compound, symmetry, method, remark, result
L12 Pt3Zr, -, EAM (force field), -, unit-cell volume 69.81 Å³; number of atoms in the cell 4
orthorhombic Ag2CsBr3, "Immm, #71", MS1, -, unit-cell volume (12 atoms) 402.5 Å³; volume per atom 33.54 Å³
trigonal YGaN2, "P3m1, #156", PET-MAD-S 1.6+D3(BJ) (machine-learned potential), -, unit-cell volume 58.84 Å³; number of atoms in the cell 4; volume per atom 14.71 Å³
monoclinic ZnMn2CdS4, "Pm, #6", MACE-MPA-0 (machine-learned potential), not the ground state, unit-cell volume 181.0 Å³; number of formula units Z 1
Zr3Zn2Sn, P4/mmm, r²SCAN, -, unit-cell volume 117.8 Å³; number of atoms in the cell 6
orthorhombic WVTaSi6, "Fmm2, #42", PET-MAD-S 1.6 (machine-learned potential), -, unit-cell volume 481.7 Å³; number of formula units Z 4
orthorhombic Zn3MgO4, "Cmc21, #36", MACE-MPA-0 (machine-learned potential), -, unit-cell volume 394.7 Å³; number of atoms in the cell 32
orthorhombic NiSrGe, "Pnma, #62", r²SCAN, -, unit-cell volume 270.5 Å³; number of atoms in the cell 12